ZnAlON [Pca21], at 600 K
functional: DFT-r2SCAN
cubic force at classical thermal amplitudes (% of harmonic): 22
four-phonon scattering as a percentage of all scattering of heat-carrying phonons: 13
percentage of κ_lat carried by phonon coherences: 5

Ti4In2C [I41/amd]
functional: DFT-r2SCAN
ΔH_f: -0.53 eV/atom

Hf4AlN2 [Cmcm]
functional: DFT-r2SCAN
ρλ product along the least favorable axis: 36.3 ×10⁻¹⁶ Ω m²

LaScNi2Al2 [P-3m1]
functional: WC
computed bandgap: 0.00 eV

TiNbRu3Al [Amm2], (010) surface, 8.6 Å film
functional: vdW-DF-cx
vacuum work function: 4.37 eV

delafossite LuAgO2
functional: r2SCAN+rVV10
shear modulus G: 31 GPa
elastic modulus (E): 87 GPa

Y2InCu3 [P4mm]
functional: DFT-PBEsol
ΔH_f: -0.19 eV/atom

K2TlAcO4 [P2/m]
functional: DFT-r2SCAN
ΔH_f: -1.92 eV/atom

CaAgSn3 [Cmmm]
functional: DFT-r2SCAN
density of states at the Fermi level with spin-orbit coupling: 0.30 per eV per atom

Ga3Co on amorphous HfO2
functional: r2SCAN with HSE06 band edges
remark: a learned potential made the glass; doubtful
Φ_Bp: 4.048 eV

SrCuInP2 [C2/m]
functional: r2SCAN shifted to the HSE06 gap
computed blueshift of the absorption onset from the bandgap: 0.33 eV
energy at which direct absorption first reaches 10 per micrometre: 2.46 eV
optical absorption coefficient for vertical transitions at a wavelength of 589 nm: 8.0 per μm
ideal PCE at 0.5 μm absorber thickness (direct transitions only): 21.7 %

La2SnO5 [Pnma]
functional: r2SCAN, from the elastic constants
polycrystalline longitudinal sound velocity: 5.67 km s⁻¹
v_t (polycrystal): 2.95 km s⁻¹
Θ_D (elastic): 385 K

KYbBr3 [Pm-3m], +1.5% biaxial strain in the (111) plane, other dimensions held
functional: r2SCAN+SOC
remark: 4f levels left out
m_h* (harmonic average over directions): 1.452 mₑ

Pm-3m ScPd3 (111)/R-3m PdCoO2 (0001) interface
functional: r2SCAN+rVV10
ideal work of separation: 4.45 J m-2
shortest nearest-neighbour distance across the interface: 2.73 Å
Φ(ScPd3) − Φ(PdCoO2): -0.01 eV

Tl3AcPu2Se6 [C2/m]
functional: r2SCAN+rVV10
number of electrons in occupied 6d states per Pu atom: 2.0
number of electrons in occupied 5f states per Pu atom: 5.3
plutonium 5f band centre (filled states only, valence band top at zero): -0.63 eV
number of electrons in occupied 4p states per Se atom: 4.5
selenium 4p band centre (filled states only, valence band top at zero): -2.36 eV

Co2FeAl [Fm-3m], -1% biaxial strain in the (001) plane
functional: SevenNet-0 (machine-learned potential)
lowest zone-center optical phonon frequency (negative if imaginary): 178.2 cm⁻¹

RuIrO4 [I41md]
functional: DFT-r2SCAN
C11: 531 GPa
C12: 64.2 GPa
C13: 197 GPa
C33: 607 GPa
C44: 119 GPa
C66: 31.0 GPa

AlN [P3m1]
functional: DFT-r2SCAN
net spin moment: 0.00 μB/atom

Sc6Ni2Ga3Sn [I4mm]
functional: DFT-HSE06
ΔH_f: -0.59 eV/atom

MnZrTaO6 [P42nm]
functional: r2SCAN+U
valence-band separation E_v1 − E_v2 within the VBM spin channel: 0.00 eV

zircon-type ScAsO4, substitutional Mn impurity at the Sc site (MnSc), in the growth that favours it most
functional: r2SCAN with HSE06 band edges
remark: further charges may be stable
energy of formation for net charge -1 with the electron chemical potential at the VBM: 3.68 eV
energy of formation for net charge -2 with the electron chemical potential at the VBM: 9.40 eV
energy of formation for net charge -3 with the electron chemical potential at the VBM: 15.09 eV

PtTi3N2 [P63/mmc]
functional: DFT-r2SCAN
number of electrons in occupied 5d states per Pt atom: 8.9
E_F-referenced center of mass of the occupied Pt 5d partial DOS: -3.81 eV
number of electrons in occupied 3d states per Ti atom: 2.6
E_F-referenced center of mass of the occupied Ti 3d partial DOS: -3.33 eV
number of electrons in occupied 2p states per N atom: 4.2
E_F-referenced center of mass of the occupied N 2p partial DOS: -5.75 eV

LaHfZn17 [R3m]
functional: DFT-r2SCAN
R(450 nm): 66 %
R(550 nm): 61 %
R(633 nm): 61 %
R(650 nm): 62 %

Ho2Ti3Si4 [P4_12_12]
functional: DFT-r2SCAN
absorption cross section per unit volume of a small sphere in water from 400 to 700 nm: 15 μm²/μm³
absorption cross section per unit volume of a small sphere in water from 700 to 1350 nm: 6.3 μm²/μm³

V2Se3S [Pm]
functional: r2SCAN+rVV10
exfoliation energy: 23.1 meV Å⁻²
per-atom exfoliation energy: 77 meV/atom
N(E_F) of the monolayer: 0.21 per eV per atom
monolayer band overlap: 0.57 eV
electrostatic potential step across the monolayer: 0.19 eV

I4/mmm Gd2BiO2(001) on Fm-3m NdTe(100)
functional: r2SCAN+rVV10
ideal work of separation: 1.42 J m-2
shortest nearest-neighbour distance across the interface: 3.12 Å
Φ(Gd2BiO2) − Φ(NdTe): 1.87 eV

Pm-3m MgAu (100) on top of Pca2_1 ZrO2 (100)
functional: r2SCAN+rVV10 with HSE06 band edges
remark: this method failed a lab check: a barrier's change between two metals on one substrate
Φ_Bn: 0.69 eV
Φ_Bp: 4.81 eV

Pd2B [Pnnm], -1% uniaxial strain along [001]
functional: DFT-HSE06
computed bandgap: 0.00 eV

Ca3Cu12PdSn16O48 [Fmm2]
functional: DFT-HSE06
remark: the magnetic order is undecided
largest site-resolved magnetic moment: 1.22 Bohr magnetons
μ_0M: 0.10 T
ferromagnetic stabilization energy relative to the lowest competing magnetic order: -1 meV per magnetic atom

KRhSe2 [P-3m1], on the lattice of KRhS2
functional: DFT-PBEsol
remark: without LO-TO splitting
highest optical phonon frequency at Γ: 280 cm⁻¹

Ir5Pt [P4/mmm]
functional: DFT-PBEsol
remark: without LO-TO splitting
highest optical phonon frequency at Γ: 197 cm⁻¹

CsLiWO4 [I-4]
functional: evGW0@r2SCAN
computed minimum direct energy gap: 7.449 eV